Simulation summary

* wolframite-type manganese molybdate: r2SCAN+U ΔV/V_0 on Li insertion 11.5 %, mean lithium intercalation potential 1.97 V, avg. E_bind of interstitial Li 1.97 eV/atom, energy of the Li-filled structure relative to competing phases 69 meV atom⁻¹, average Li intercalation voltage 1.97 V